{"compound": "CuAg3V4O12", "space_group": "Immm", "method": "PBEsol+DMFT", "electronic heat capacity coefficient γ [mJ/(mol K²)]": 51.94}